First-principles data

According to RPA@r2SCAN, TiTaVC₂ (C2) has a ΔH_mix relative to TiTa₂C₂ (Immm) and TiV₂C₂ (Immm) of 28.65 meV atom⁻¹.